DFT results

[r²SCAN] Cs2NaInI4 (space group P2/m): d_min(In–first shell) = 3.510 Å, d_max from In to its first coordination shell = 3.515 Å